SmRhO3 (space group Pnma), neutral O vacancy (V_O), μ_O at the O-rich limit by r²SCAN → defect formation energy 3.8 eV
PdCr2O6 (space group Pnnm) by PBEsol+DMFT at 600 K → spectral weight on magnetic ions normalised to the total at the poorer edge of the DMFT energy gap, assigned 0 if there is no gap or a broad band sets it 0.00 %
NiZn2Al (space group Pm) by r²SCAN → volume 13 Å^3/atom
cubic NaCl(100)/stannite Ag2ZnSnS4(110) heterointerface, coincidence cell 2 by r²SCAN+rVV10 with HSE06 band edges → valence band discontinuity ΔEv (positive if higher in NaCl) -2.03 eV, conduction band discontinuity ΔEc (positive if higher in NaCl) 3.33 eV
SrPtTeO6 (space group P312), for T = 600 K by r²SCAN → a-axis lattice thermal conductivity of a single 100 nm grain 4.8 W/(m K), intragrain lattice thermal conductivity along b for a grain size of 100 nm 4.8 W/(m K), lattice thermal conductivity along the c axis within a single 100 nm grain 1.7 W/(m K)
Sr3Ta6Si4O26 (space group P-62m), Fe incorporated on the Ta sublattice (Fe_Ta) by r²SCAN with HSE06 band edges (remark: further charges may be stable) → emission FWHM at 300 K for electron capture in charge state -1 0.84 eV
ZnPuF6 (space group Fm-3m) by HSE → calculated bandgap energy 4.0 eV
Tl2ReO3F3 (space group P3m1) by r²SCAN+rVV10 → net spin moment 0.0 μB per atom